Simulation summary

Q: What does full matrix elements in PBEsol, on HSE06's bands give for ordered In0.4Al0.6Sb (C2) (carriers: electrons) (remark: not converged)?
A: The electron mobility calculated with full electron–phonon matrix elements is 2100 cm²/(V s).